| crystal | space group | theory | result |
|---|---|---|---|
| monoclinic CoO7P2Sr | P2_1/c | r2SCAN+U | vibrational entropy S_vib at T = 50 K 13 J/(mol K); vibrational entropy S_vib at T = 100 K 51 J/(mol K); vibrational entropy S_vib at T = 200 K 129 J/(mol K); vibrational entropy S_vib at T = 298 K 194 J/(mol K); vibrational entropy S_vib at T = 600 K 342 J/(mol K); vibrational entropy S_vib at T = 1000 K 470 J/(mol K) |
| monoclinic Cu3Pd2 | C2/m | r2SCAN | E_hull 13 meV atom⁻¹; E_coh 4.08 eV per atom; DOS at the Fermi level 0.31 per eV per atom; band-structure Sommerfeld coefficient γ_band 3.65 mJ/(mol K²); crystallographic density Dx 10.35 g/cm3 |
| tetragonal Rh2Sc3 | P4/mmm | r2SCAN | E_hull 32 meV atom⁻¹; E_coh 5.43 eV per atom; DOS at the Fermi level 0.47 per eV per atom; band-structure Sommerfeld coefficient γ_band 5.55 mJ/(mol K²); crystallographic density Dx 6.21 g/cm3 |
| triclinic InPPd3 | P1 | r2SCAN | E_hull 83 meV atom⁻¹; E_coh 4.11 eV per atom; DOS at the Fermi level 0.25 per eV per atom; band-structure Sommerfeld coefficient γ_band 3.00 mJ/(mol K²); crystallographic density Dx 9.19 g/cm3 |
| cubic Cu4MgRh | F-43m | r2SCAN | E_hull 72 meV atom⁻¹; E_coh 3.87 eV per atom; DOS at the Fermi level 0.42 per eV per atom; band-structure Sommerfeld coefficient γ_band 5.88 mJ/(mol K²); crystallographic density Dx 8.19 g/cm3 |
| monoclinic HfIrNi | P2_1/m | PBEsol+DMFT | electronic specific-heat coefficient γ 6.405 mJ/(mol K²) |
| monoclinic La4N2S3 | C2/m | r2SCAN+rVV10 | vibrational entropy S_vib at T = 50 K 27.0 J/(mol K); vibrational entropy S_vib at T = 100 K 89.1 J/(mol K); vibrational entropy S_vib at T = 200 K 196.2 J/(mol K); vibrational entropy S_vib at T = 298 K 272.7 J/(mol K); vibrational entropy S_vib at T = 600 K 420.3 J/(mol K); vibrational entropy S_vib at T = 1000 K 532.8 J/(mol K) |
| cubic PdTi3 | Pm-3n | r2SCAN | E_hull 0.0 meV atom⁻¹; E_coh 4.88 eV per atom; DOS at the Fermi level 0.86 per eV per atom; band-structure Sommerfeld coefficient γ_band 8.08 mJ/(mol K²); crystallographic density Dx 6.43 g/cm3 |